Calculated properties

According to r²SCAN, AgV2O6H in C2/c has an energy above hull of 56 meV/atom, a cohesive energy of 5.06 eV/atom and a density of 3.56 g/cm³.
At the r²SCAN level, Y2Au3Al6 in P-62m shows a shear modulus of 38.5 GPa, a Young's modulus of 102 GPa, a Poisson ratio of 0.33, a density of 7.13 g/cm³, a hydrostatic bulk modulus of 100 GPa and a universal anisotropy index of 0.44.
At the HSE06 level, LaSBr in P21/c shows a computed band gap of 3.6 eV.
According to r2SCAN+rVV10 with HSE06 band edges, Vac(S) in MgGa2Se2S2 in R-3m (in the growth that favours it most) (remark: further charges may be stable) has a formation energy with Fermi level in mid gap of 0.98 eV.
At the r2SCAN+rVV10 level, a film of Cu(110) on tetragonal HfO2(101), coincidence cell 3 shows a shortest distance across of 2.02 Å and an interface dipole of 0.592 eV.
At the r²SCAN level, LaPtZnAl2 in P4/nmm shows a reflectance (450 nm) of 51 %, a reflectance (550 nm) of 56 %, a reflectance (633 nm) of 58 % and a reflectance (650 nm) of 59 %.
According to PBEsol, PtPdHgIn in Pmmm has a volume of 17 Å³ per atom.
According to r2SCAN+rVV10, K3Ce2HoS6 in C2/m has a nearest neighbours (Ho–S) of 2.76 Å, a nearest neighbours (Ce–S) of 2.86 Å and a nearest neighbours (K–S) of 3.17 Å.
At the r2SCAN+rVV10 with HSE06 band edges level, Ga2AsP(100) [zincblende (110)] grown on SrSnO3(010), coincidence cell 4 shows a valence offset (film less substrate) of 2.54 eV and a conduction offset (film less substrate) of 0.725 eV.
At the r²SCAN level, Ca2Pt3InGe4 in P-4m2 shows a resistivity times mean free path along worst axis of 19.3 ×10⁻¹⁶ Ω m².
According to r²SCAN, Pr2MoO6 in I41/acd has an energy of formation of -3.1 eV per atom.
At the r²SCAN level, Hf3Co in Imm2 shows a resistivity times mean free path along worst axis of 33.0 ×10⁻¹⁶ Ω m² and a spin polarisation of current of 28 %.
According to r2SCAN+rVV10, Ba3Sn2As4 in P21/c has a computed band gap of 1.0 eV.
At the r²SCAN level, CaNb3O6 in Immm shows a density of 5.65 g/cm³, an energy above competing phases of 12 meV/atom and a cohesive energy of 6.72 eV/atom.
At the r²SCAN level, Na2PdH4 in I4/mmm shows a mean electron mass of 0.45 electron masses.
At the N12 level, Ba2SrPbTe4 in P2/m shows a bulk modulus of 33 GPa.
At the r2SCAN+rVV10 level, the (001) face of TlNbSe3 in Pnma shows a surface energy of 0.3 J/m².
At the r2SCAN+rVV10 with HSE06 band edges level, I(Se) in GeAsSe in C2/m (remark: further charges may be stable) shows a transition level above valence band (+1/0) of 0.68 eV and a transition level below conduction band (+1/0) of 0.41 eV.
At the r²SCAN level, Ca2MoN3 in P-1 shows a nearest neighbours (Mo–N) of 1.80 Å and a nearest neighbours (Ca–N) of 2.35 Å.
At the r2SCAN+rVV10 level, Ba2Sn3Sb6 in Pnma shows a distance to the next valence band of 0.00 eV.
According to r2SCAN+rVV10, the (111) surface of vacancy-ordered double perovskite Cs2SnCl6 in Fm-3m (ending in CsCl3 over Sn, from the bulk band edges) has a surface electron affinity of 4.0 eV.
According to r²SCAN, Y3Mg3RhIr2 in P-62m has a volume of 20 Å³ per atom.
According to r²SCAN, Ca6AgAuGa4 in I4/mmm has an energy of formation of -0.5 eV per atom.
According to r²SCAN, Ta2Te in P4/nmm has an electron phonon coupling lambda of 1.31, a three lowest branches share of lambda of 47 %, a superconducting temperature of 11 K, a superconducting temperature anisotropic of 12 K, a superconducting temperature by McMillan's formula of 11 K and a superconducting temperature by Allen and Dynes formula of 12 K.